crystal  space group  system  functional  result  observed
rhombohedral CuCsCl$_3$  R$\bar{3}$, rhombohedral  -  r2SCAN+rVV10  ΔE$_f$ -1.35 eV atom⁻¹  -
wurtzite BAs  P63mc  -  PBE  reciprocal of the direction-averaged inverse hole effective mass 0.295 m_e; Voigt–Reuss–Hill shear modulus 126.6 GPa; E$_{VRH}$ 288.0 GPa; c$_{11}$ 317.9 GPa; c$_{12}$ 52.21 GPa  BAs (cubic, F-43m): shear modulus 128 GPa, Young's modulus 388 GPa (single crystal)
orthorhombic GeV$_5$O$_{12}$  Cmmm, orthorhombic  double counting: fixed, kelvin: 600  PBEsol+DMFT at 600 K with a fixed double counting, paramagnetic  E$_g$ (DMFT, paramagnetic) 0.0 eV; m*/m$_{band}$ (DMFT) 2.0; DMFT Sommerfeld coefficient per mole of formula units 99.7 mJ/(mol K²); maximum persistent local moment μ$_{loc}$ (one Cartesian component, paramagnetic DMFT) 0.8 μ_B; highest DMFT-calculated instantaneous local moment along the quantization axis 1.63 μ_B  -
CsMn2Sb2  Pmmn  -  r2SCAN  average volume per atom 32.2 Å3/atom  -